CaSiB₂O₆ (R3̄, rhombohedral), missing calcium atom by HSE => transition level above valence band (0/-2) 1.68 eV, transition level below conduction band (0/-2) 6.17 eV
Al2SiO5 (Pnnm), interstitial Si by r2SCAN with HSE06 band edges => transition level above valence band (+4/+2) 1.52 eV, transition level below conduction band (+4/+2) 5.31 eV, transition level above valence band (+2/+1) 4.66 eV, transition level below conduction band (+2/+1) 2.17 eV, transition level above valence band (+1/0) 4.87 eV, transition level below conduction band (+1/0) 1.95 eV
monoclinic HfO2 (P21/c), S on O's site next to interstitial Li by HSE (remark: S_O–Li_i(+5) may not be converged; a level of S_O–Li_i may be missing) => transition level above valence band (+5/+3) 1.32 eV, transition level below conduction band (+5/+3) 4.36 eV
wurtzite AlN (P63mc), interstitial Au by HSE (remark: further charges may be stable) => transition level above valence band (+3/+1) 0.32 eV, transition level below conduction band (+3/+1) 5.28 eV, transition level above valence band (+1/-1) 4.23 eV, transition level below conduction band (+1/-1) 1.37 eV
Si₂N₂O (Cmc2₁, orthorhombic), missing silicon atom next to an interstitial hydrogen atom by HSE (remark: the host may rearrange around v_Si–H_i(-1)) => transition level above valence band (-1/-2) 3.08 eV, transition level below conduction band (-1/-2) 3.52 eV
ordered Mg₀.₅Zn₀.₅Se (P4̄m2, tetragonal), selenium-on-zinc antisite defect by r2SCAN+rVV10 with HSE06 band edges => transition level above valence band (-1/-2) 1.91 eV, transition level below conduction band (-1/-2) 1.03 eV
V₂SrO₆ (C2/m, monoclinic), tungsten at the vanadium position by r2SCAN with HSE06 band edges (remark: further charges may be stable; The perfect crystal gains by a distortion that a defect or a carrier set off in another calculation, so it is probably unstable at 0 K, and these numbers are for the undistorted form) => transition level above valence band (+1/0) 3.14 eV, transition level below conduction band (+1/0) 0.85 eV
ZnCu₂SiS₄ (Pc, monoclinic), fluorine at the sulfur position, crystallographic site 2a located at 0.62, 0.14, 0.99 by r2SCAN with HSE06 band edges => transition level above valence band (+1/-1) 1.93 eV, transition level below conduction band (+1/-1) 1.13 eV